formula, symmetry, theory, result
InIrS3, P21/c, r2SCAN, unit-cell volume 372.0 Å³; number of formula units Z 4; volume per atom 18.60 Å³
Bi₂ZnZrO₆, R3, r²SCAN+rVV10, "unit-cell volume (hexagonal axes, 30 atoms) 406.2 Å³"